## monoclinic BaPt<sub>2</sub>P<sub>3</sub> [P2<sub>1</sub>/c], substitutional sulfur impurity at the phosphorus site, at (0.07, 0.12, 0.57), Wyckoff 4e, for the growth condition that minimizes the defect's E<sub>f</sub>
r2SCAN with HSE06 band edges results
formation energy at the VBM for charge state +1: 0.88 eV
formation energy at the VBM for charge state 0: 1.34 eV

## tetragonal AgAlTe<sub>2</sub> (silver aluminum telluride) [I-42d], aluminum antisite on the tellurium site, at the allowed chemical potentials that minimize its formation energy
r2SCAN+rVV10 with HSE06 band edges results
formation energy at the VBM for charge state +3: 2.74 eV
formation energy at the VBM for charge state +2: 2.73 eV
formation energy at the VBM for charge state +1: 2.55 eV
formation energy at the VBM for charge state 0: 3.10 eV
formation energy at the VBM for charge state -1: 4.09 eV
formation energy at the VBM for charge state -2: 6.19 eV

## ZnBe3Te4 [P-43m], Te vacancy, in the growth that favours it most
r2SCAN with HSE06 band edges results
remark: further charges may be stable
formation energy at the VBM for charge state -4: 12.86 eV

## orthorhombic PbUO<sub>4</sub> (lead uranate) [Pbcm], substitutional fluorine impurity at the oxygen site, at (0.3, 0.09, 0.58), Wyckoff 8e, for the growth condition that minimizes the defect's E<sub>f</sub>
r2SCAN with HSE06 band edges results
formation energy at the VBM for charge state +1: -1.51 eV
formation energy at the VBM for charge state 0: 0.12 eV

## cubic Bi<sub>3</sub>Ga<sub>5</sub>O<sub>12</sub> [Ia-3d], gallium vacancy, position 24d, fractional coordinates 0.38, 0, 0.25, growth limit with the lowest E<sub>form</sub> for this defect
r2SCAN with HSE06 band edges results
formation energy at the VBM for charge state +2: 2.31 eV
formation energy at the VBM for charge state +1: 2.96 eV
formation energy at the VBM for charge state -3: 6.26 eV

## monoclinic BiSb<sub>3</sub>Te<sub>6</sub> [Cm], tellurium vacancy, 2a site at x = 0.77, y = 0, z = 0.59, growth conditions giving the lowest defect formation energy
r2SCAN+rVV10 with HSE06 band edges results
remark: further charges may be stable
formation energy at the VBM for charge state +2: 1.07 eV
formation energy at the VBM for charge state +1: 1.45 eV
formation energy at the VBM for charge state 0: 1.71 eV

## 3C-SiC [F-43m], interstitial Ni, in the growth that favours it most
r2SCAN with HSE06 band edges results
remark: further charges may be stable
formation energy at the VBM for charge state +2: 3.33 eV
formation energy at the VBM for charge state +1: 3.51 eV
formation energy at the VBM for charge state 0: 4.20 eV

## Ge7Si25 [P1], Ga on Ge's site, site 1a at 1.0 0.99 0.25, in the growth that favours it most
r2SCAN with HSE06 band edges results
formation energy at the VBM for charge state 0: 0.78 eV
formation energy at the VBM for charge state -1: 0.81 eV

## tetragonal MgBeSi<sub>2</sub>P<sub>4</sub> [I-4], substitutional aluminum impurity at the silicon site, Wyckoff 2d, x = 0, y = 0.5, z = 0.75, most favourable chemical potentials for this defect
r2SCAN with HSE06 band edges results
formation energy at the VBM for charge state 0: 1.33 eV
formation energy at the VBM for charge state -1: 1.54 eV

## Sr2Zn2As3 [C2/m], P on As's site, site 4i at 0.11 0 0.96, in the growth that favours it most
r2SCAN with HSE06 band edges results
formation energy at the VBM for charge state 0: 0.05 eV

## cubic ordered AlSb<sub>0.25</sub>As<sub>0.75</sub> [P-43m], antimony antisite on the aluminum site, at the allowed chemical potentials that minimize its formation energy
r2SCAN+rVV10 with HSE06 band edges results
formation energy at the VBM for charge state +2: 0.42 eV
formation energy at the VBM for charge state +1: 1.04 eV
formation energy at the VBM for charge state 0: 2.05 eV
formation energy at the VBM for charge state -1: 3.83 eV

## β-vanadium(V) oxide, substitutional titanium impurity at the vanadium site, 2e (0.2, 0.25, 0.4), μ<sub>i</sub> from equilibrium with the host's decomposition phases
r2SCAN+rVV10 with HSE06 band edges results
formation energy at the VBM for charge state -1: 2.86 eV